| formula | symmetry | method | unit-cell volume (20 atoms) [Å³] |
|---|---|---|---|
| Mg2MnIr5B2 | P4/mbm | DFT-PBE | 262.0 |